DFT results

Task: estimate the PET-OMat-S (machine-learned potential) result for Pt3Pd3SiGe2 in P-6.
Answer: unit cell volume (Z = 1) 139.4 Å³

Q: What does DFT-PBE give for ordered Ti0.5Hf0.5Si2 in F222?
A: The unit cell volume (24 atoms) is 366.4 Å³.

Task: estimate the DFT (r2SCAN) result for ScMg2Si2 in P4/mbm.
Answer: cell volume 195.4 Å³, number of formula units Z 2 and volume per atom 19.54 Å³

Q: What does DFT (r2SCAN) give for TlAuSe in Cmcm?
A: The volume of the unit cell (12 atoms) is 355.5 Å³ and the volume per atom is 29.62 Å³.

Q: What does DFT-PBEsol give for Ti5Mo2C3N4 in Cm?
A: The unit cell volume is 270.1 Å³ and the number of atoms in the cell is 28.

Task: estimate the DFT-PBEsol result for CoNiCuAl2 in P3m1.
Answer: volume of the unit cell (5 atoms) 64.50 Å³

Q: What does r²SCANh give for pseudowollastonite-type BaGeO3?
A: The unit-cell volume is 1092 Å³, the number of atoms in the cell is 60 and the volume per atom is 18.20 Å³.

Q: What does DFT (r2SCAN) give for Ag5Au2SnSb in Imm2 (remark: doubtful: it relaxed to a cell whose proportions differ from the given one's by over 8%)?
A: The unit cell volume (18 atoms) is 373.4 Å³.